DFT results

crystal & symmetry & method & result \\
\hline
PdAu2Sn4 & R-3m & LDA & cell volume (hexagonal axes) 468.1 Å³; number of atoms in the cell 21 \\
Zn3NiO4 & Cm & r2SCAN+U & volume of the unit cell 374.7 Å³; number of atoms in the cell 32 \\
PdAuNiSn$_{2}$ & #156 & r2SCAN & cell volume V 92.01 Å³; number of atoms in the cell 5 \\
Y$_{2}$CBr$_{2}$ & #164 & r2SCAN+rVV10 & unit cell volume (Z = 1) 118.5 Å³ \\